Simulation summary

| Formula | Symmetry | Theory | Result |
|---|---|---|---|
| ZrTiW2N2 | Amm2 | PBEsol+DMFT | electronic heat capacity coefficient γ 11.322 mJ/(mol K²) |
| ScTaNb4 | P-1 | DFT-r2SCAN | energy above hull 102 meV/atom; cohesive energy 6.19 eV/atom; states at Fermi level 1.19 per eV per atom; unenhanced Sommerfeld coefficient 16.80 mJ/(mol K²); density 8.79 g/cm³; formation energy with spin-orbit coupling 0.098 eV/atom |